First-principles data

antiperovskite Lu3AlC | DFT (r2SCAN) | Poisson's ratio (Hill): 0.167 | polycrystalline P-wave velocity: 4.779 km s⁻¹ | transverse acoustic velocity v_T in polycrystalline form: 3.022 km s⁻¹ | Debye temperature from elastic wave velocities: 358.0 K
HfPd9Bi2 in P4/mmm, #123 | DFT (r2SCAN) | ρλ along the worst axis: 31.8 ×10⁻¹⁶ Ω m²
Ca2TiO4 in Pnma, electrons | r2SCAN+SOC | maximum PF/τ at room temperature: 4.0 ×10¹⁰ W/(m K² s) | maximum PF/τ at 600 K: 9.1 ×10¹⁰ W/(m K² s) | maximum PF/τ at 900 K: 13 ×10¹⁰ W/(m K² s)
Mg2Ir2Si in Immm, #71 | DFT (r2SCAN) | density of states at the Fermi level: 0.37 per eV per atom